Task: estimate the PET-OMat-S (machine-learned potential) result for TiHfCAs (space group P-6m2).
Answer: cell volume (8 atoms) 117.3 Å³